Calculated properties

Compound  Symmetry  Theory  Result
Zr2C  R-3m, rhombohedral  DFT (r2SCAN)  mass per unit volume 6.21 g/cm^3; energy relative to the most stable decomposition products 25 meV per atom; cohesive energy 7.05 eV/atom; N(E_F) 0.53 per eV per atom
In8Se  I4/mmm  DFT (r2SCAN)  interband ε_2 at 3 eV 9.8; interband ε_2 at 5 eV 2.7